Simulation summary

Calculations on BeAlSiP3 (Cc) with optPBE-vdW yield a volume of the conventional unit cell of 439.0 Å³ and a number of atoms in the cell of 24.

Calculations on AgCd (Pm-3m, #221) with GGA-PBEsol yield a volume of the conventional unit cell of 36.36 Å³, a number of formula units Z of 1 and a volume per atom of 18.18 Å³.

With BLYP, we obtain for Li₂CaOSe (P4/mmm, #123) a volume of the conventional unit cell (5 atoms) of 80.55 Å³.

Calculations on ordered PdGe₀.₂₅Si₀.₇₅ (Pm, #6) with PET-OMat-S (machine-learned potential) yield a volume of the conventional unit cell of 123.7 Å³ and a number of atoms in the cell of 8.